Calculated properties

| Crystal | Symmetry | Theory | Result |
|---|---|---|---|
| Au2 Cs4 H1 I1 | Cmcm, No. 63 | r2SCAN+rVV10 | hydrogen electric field gradient (Vzz) -0.037 ×10²¹ V/m²; magnitude of the H quadrupole coupling constant 0.0025 MHz; highest ν_NQR(H) 0.0019 MHz; iodine electric field gradient (Vzz) 2.77 ×10²¹ V/m²; iodine electric field gradient (EFG) asymmetry parameter 0.79 |
| Y2 Zn6 Zr1 | P6/mmm, No. 191 | r2SCAN | yttrium electric field gradient (Vzz) -3.52 ×10²¹ V/m²; yttrium electric field gradient (EFG) asymmetry parameter 0.00; zirconium electric field gradient (Vzz) -7.46 ×10²¹ V/m²; zirconium electric field gradient (EFG) asymmetry parameter 0.00; magnitude of the Zr quadrupole coupling constant 31.7 MHz; highest ν_NQR(Zr) 9.52 MHz |